Computed values

r2SCAN meta-GGA run on Ac1 O3 Tl1 (P2_1/m, #11) finished: unit-cell volume (10 atoms) = 195.4 Å³